First-principles data

Formula & Symmetry & Method & Unit-cell volume (18 atoms) [Å³] \\
\hline
SnPt$_2$O$_6$ & C2/m, no. 12 & rev-vdW-DF2 & 224.1 \\